First-principles data

HSE gives Zr2Se3S [Pmn21] a calculated monolayer bandgap Eg of 1.25 eV.
HSE gives orthorhombic AsS [Pbcn] a calculated monolayer bandgap Eg of 2.19 eV.
r²SCAN+U+rVV10 predicts that rhombohedral I8Mg3Mn [R-3m] has a calculated monolayer bandgap Eg of 3.49 eV, a calculated Eg,dir (monolayer) of 3.50 eV and a calculated energy gap of an isolated layer including spin–orbit effects of 3.41 eV.
HSE gives trigonal Br4Cl3SeY3 [P3m1] a calculated monolayer bandgap Eg of 4.50 eV.
HSE predicts that trigonal BeTe [P-3m1] has a calculated monolayer bandgap Eg of 2.70 eV.
HSE predicts that trigonal PdTe2 [P-3m1] has a calculated monolayer bandgap Eg of 0.44 eV.
r²SCAN+rVV10 predicts that monoclinic PdS3Sn4 [Pm] has a calculated monolayer bandgap Eg of 0.00 eV.
HSE gives orthorhombic GeO [Imm2] a calculated monolayer bandgap Eg of 3.82 eV.
HSE gives monoclinic LaO3Sb [P21/m] a calculated monolayer bandgap Eg of 3.38 eV.
r²SCAN+rVV10 predicts that rhombohedral HfO6Se2 [R3] has a calculated monolayer bandgap Eg of 4.74 eV, a calculated Eg,dir (monolayer) of 4.94 eV and a calculated energy gap of an isolated layer including spin–orbit effects of 4.58 eV.
HSE predicts that monoclinic CrInTe3 [P21/m] has a calculated monolayer bandgap Eg of 0.29 eV.
r²SCAN+U+rVV10 predicts that monoclinic BrCl2Cr [C2/m] has a calculated monolayer bandgap Eg of 2.50 eV and a calculated monolayer minimum same-spin direct bandgap of 2.53 eV.
HSE predicts that monoclinic F6SnZr [P2/c] has a calculated monolayer bandgap Eg of 6.04 eV.
HSE predicts that monoclinic O5V2 [P21/m] has a calculated monolayer bandgap Eg of 3.02 eV.